Computed values

## BiSb3Se4Te2 (space group Pm)
PBE+D3(BJ) results
unit cell volume: 284.8 Å³
number of formula units Z: 1

## HfSc2O5 (space group No. 63)
r²SCAN results
unit cell volume: 428.8 Å³
number of formula units Z: 4
volume per atom: 13.40 Å³

## WV4C4P (space group No. 166)
r²SCAN results
unit cell volume (hexagonal axes, Z = 3): 305.1 Å³

## Zn5Ba (space group No. 191)
r²SCAN results
unit cell volume (6 atoms): 118.2 Å³